Compound	Symmetry	Case	Functional	Remark	Result
MnGaGe	P4/nmm, no. 129	dilute boron on the germanium site	r²SCAN	with a chemical potential of 0.0 eV for the replaced atom	solution energy E_sol (elemental solute reference) 1.55 eV
Ru2Si	Pnma, no. 62	dilute solid solution of gold	r²SCAN	it replaces Ru; with a chemical potential of 0.0 eV for the replaced atom	solution energy E_sol (elemental solute reference) 1.01 eV
tetragonal SrRuO3	I4/mcm, no. 140	dilute solid solution of tantalum	r²SCAN	it replaces Ru; with a chemical potential of -1.12 eV for the replaced atom	solution energy E_sol (elemental solute reference) -8.32 eV
Mn	P4132, no. 213	dilute solid solution of tin	r²SCAN	it replaces Mn	solution energy E_sol (elemental solute reference) -0.33 eV; volume change ΔV 6.3 Å³ per solute atom
ZrCuGe2	P4/nmm, no. 129	dilute solid solution of phosphorus	r²SCAN	it replaces Ge; with a chemical potential of -0.12 eV for the replaced atom	solution energy E_sol (elemental solute reference) -1.18 eV
hexagonal NbSi2	-	dilute solid solution of phosphorus	r²SCAN	it replaces Si; with a chemical potential of -0.3 eV for the replaced atom	solution energy E_sol (elemental solute reference) -0.45 eV
HfCrP	Pnma, no. 62	dilute solid solution of copper	r²SCAN	it replaces P; with a chemical potential of -2.32 eV for the replaced atom	solution energy E_sol (elemental solute reference) 0.58 eV
CaGa4	C2/m, no. 12	dilute solid solution of tantalum	r²SCAN	it replaces Ga; with a chemical potential of -0.17 eV for the replaced atom	solution energy E_sol (elemental solute reference) 0.92 eV
Ti3AlC	Pm-3m, no. 221	dilute solid solution of gallium	r²SCAN	it replaces Al; with a chemical potential of -0.95 eV for the replaced atom	solution energy E_sol (elemental solute reference) -1.15 eV
B20 CoSi	-	dilute solid solution of germanium	r²SCAN	it replaces Si; with a chemical potential of -0.96 eV for the replaced atom	solution energy E_sol (elemental solute reference) 0.15 eV
Pd2Si	P-62m, no. 189	dilute solid solution of arsenic	r²SCAN	it replaces Si; with a chemical potential of -1.28 eV for the replaced atom	solution energy E_sol (elemental solute reference) -0.63 eV
CaMnBi2	P4/nmm	dilute Nb solute	r2SCAN+rVV10	it replaces Mn; with a chemical potential of -0.15 eV for the replaced atom	solution energy E_sol (elemental solute reference) 0.89 eV